LaZn3As3 (space group Pnma, No. 62) / r²SCAN / unit cell volume: 598.1 Å³ / number of atoms in the cell: 28
cadmium(II) chloride (CdCl2) (space group P3m1, No. 156) / r2SCAN+D3(BJ)-ATM / unit cell volume: 225.4 Å³ / number of formula units Z: 3
Sc2FeGa4Sn2 (space group I4/mmm, No. 139) / HSE / unit cell volume (18 atoms): 339.6 Å³ / volume per atom: 18.87 Å³
Cu2ZrTe3 (space group Imm2) / GGA-PBEsol / unit cell volume (12 atoms): 333.0 Å³
Mg3GaAs3 (space group Pnma, No. 62) / r²SCAN / unit cell volume (Z = 4): 563.4 Å³ / volume per atom: 20.12 Å³
TaMoN2 (space group Pnma, No. 62) / r²SCAN / unit cell volume: 167.0 Å³ / number of formula units Z: 4
LiCNS (space group Pnma) / r²SCAN / unit cell volume: 241.4 Å³ / number of formula units Z: 4 / volume per atom: 15.08 Å³
HfNbO4 (space group R-3m, No. 166) / CHGNet 0.3.0 (machine-learned potential) / unit cell volume (hexagonal axes, Z = 3): 194.6 Å³
Mg3ZnO4 (space group Pmmm, No. 47) / LAK / unit cell volume: 75.87 Å³ / number of atoms in the cell: 8 / volume per atom: 9.484 Å³
PdBe4Zn (space group P6_3mc, No. 186) / r²SCAN / unit cell volume (24 atoms): 232.8 Å³
CrZn3 (space group I4/mmm, No. 139) / HISS / unit cell volume (Z = 4): 243.7 Å³ / volume per atom: 15.23 Å³
rock salt gallium(II) telluride / GGA-PBEsol / unit cell volume (Z = 4): 194.4 Å³